First-principles data

compound	space group	theory	remark	total spin moment per formula unit [μB]
K₅TeSe₂	I4/m	HSE06+D3	-	0.00
Co₄Pt₅Ni₄	I4/m	r²SCAN	-	13.24
Fe₂AsBr	P6̄m2	GGA-PBEsol	another spin order may be lower	3.98
dinickel boride	Fm3̄m	r²SCAN	-	0.00